First-principles data

Ti2HfO6 (space group C2/m, No. 12) was studied in r2SCAN meta-GGA, where its cell volume V equals 206.1 Å³, its number of formula units Z equals 2 and its volume per atom equals 11.45 Å³. NaSbSeTe (space group R3m, No. 160) was studied in PET-MAD-S 1.6 (machine-learned potential), where its cell volume V (hexagonal axes, 12 atoms) equals 347.4 Å³ and its volume per atom equals 28.95 Å³. Hg3SbF6 (space group P-3m1, No. 164) was studied in r²SCAN+rVV10, where its volume of the conventional unit cell equals 194.0 Å³ and its number of atoms in the cell equals 10. Within r2SCAN meta-GGA, Mo2YN3 (space group P-31m, No. 162) is found to have a conventional cell volume of 439.6 Å³ and a number of formula units Z of 6. TlNiCoCl6 (space group P312) was studied in r²SCAN+U+rVV10, where its volume of the unit cell (9 atoms) equals 223.2 Å³ and its volume per atom equals 24.80 Å³. C10H6As4S4 (space group Fmmm) was studied in HSE06+D3(BJ), where its conventional cell volume (96 atoms) equals 1522 Å³ and its volume per atom equals 15.86 Å³. Within mBEEF, AlBiO3 (space group P4mm, No. 99) is found to have a volume of the conventional unit cell (Z = 1) of 59.89 Å³. YLaSiS5 (space group P21/c, No. 14) was studied in r²SCAN+rVV10, where its cell volume V equals 776.3 Å³ and its number of atoms in the cell equals 32. Within r2SCAN meta-GGA, ScTlO3 (space group Ibca, No. 73) is found to have a conventional cell volume (80 atoms) of 1073 Å³ and a volume per atom of 13.41 Å³. Within r2SCAN meta-GGA, InBa2O3I (space group P4/nmm, No. 129) is found to have a unit cell volume (14 atoms) of 314.6 Å³. lithium indium oxide (LiInO2) (space group R-3m, No. 166) was studied in HSE06 hybrid DFT, where its volume of the unit cell (hexagonal axes, Z = 3) equals 130.4 Å³. Within LAK, cubic perovskite MoBaO3 (space group Pm-3m, No. 221) is found to have a unit cell volume (5 atoms) of 68.48 Å³. Sn2ZnLaSi (space group I4mm, No. 107) was studied in r2SCAN meta-GGA, where its unit cell volume (10 atoms) equals 240.6 Å³. Within r²SCAN+rVV10, InY2CsS4 (space group P-6m2, No. 187) is found to have a volume of the unit cell (8 atoms) of 215.2 Å³ and a volume per atom of 26.90 Å³. Ca2IrPtZn (space group Imm2) was studied in r2SCAN meta-GGA, where its unit-cell volume equals 204.8 Å³ and its number of formula units Z equals 2. Within PET-OMat-S (machine-learned potential), antiperovskite PdMn3N (space group Pm-3m, No. 221) (remark: not the ground state) is found to have a unit cell volume of 60.99 Å³ and a number of atoms in the cell of 5. Within r²SCAN+rVV10, ZrMg2Ba12As8Se4 (space group P2, No. 3) is found to have a volume of the unit cell (27 atoms) of 922.0 Å³. Within r2SCAN meta-GGA, Fe4Pd5Au (space group P4/mmm) is found to have a cell volume (Z = 1) of 142.3 Å³. KNbSe2 (space group Cm) was studied in r²SCAN+rVV10, where its conventional cell volume equals 566.2 Å³ and its number of formula units Z equals 6. Within HSE06 hybrid DFT, Mo2PtO8 (space group P213, No. 198) is found to have a unit cell volume of 699.2 Å³ and a number of atoms in the cell of 44. Within r²SCAN+U, SrV4O9 (space group P4/n) is found to have a unit cell volume (28 atoms) of 371.8 Å³. TiV2WN2 (space group Imm2) was studied in r2SCAN meta-GGA, where its cell volume equals 137.3 Å³, its number of atoms in the cell equals 12 and its volume per atom equals 11.44 Å³. Within N12, SnAg2Au (space group P4/mmm, No. 123) is found to have a unit cell volume of 74.32 Å³ and a number of formula units Z of 1. Within r2SCAN meta-GGA, CdNa2CsF5 (space group Immm, No. 71) is found to have a volume of the unit cell of 300.3 Å³, a number of atoms in the cell of 18 and a volume per atom of 16.68 Å³. Within DFT (PBEsol), Ba2ZrNbO6 (space group P4/mmm) is found to have a conventional cell volume (10 atoms) of 141.6 Å³. Zr2PbBaO6 (space group Imm2, No. 44) was studied in SevenNet-l3i5+D3(BJ) (machine-learned potential), where its unit cell volume (Z = 2) equals 300.9 Å³. B2 ScMg (space group Pm-3m, No. 221) was studied in DFT (PBEsol), where its unit cell volume (Z = 1) equals 45.23 Å³. MnCdS2 (space group R3m, No. 160) was studied in r²SCAN+rVV10, where its unit cell volume (hexagonal axes) equals 277.1 Å³, its number of atoms in the cell equals 12 and its volume per atom equals 23.09 Å³. Within MACE-MPA-0 (machine-learned potential), Nb3CrN4 (space group C2/m) (remark: not the ground state) is found to have a unit cell volume (16 atoms) of 168.3 Å³. Within r2SCAN meta-GGA, UMg2Li3S6 (space group C2/m, No. 12) is found to have a volume of the unit cell of 442.6 Å³ and a number of formula units Z of 2. MnAgCs2Cl6 (space group P42/mnm, No. 136) was studied in DFT (PBE), where its volume of the conventional unit cell (Z = 2) equals 590.2 Å³. Within rev-vdW-DF2, HgPbS2 (space group P3m1, No. 156) is found to have a volume of the conventional unit cell of 375.9 Å³ and a number of atoms in the cell of 12.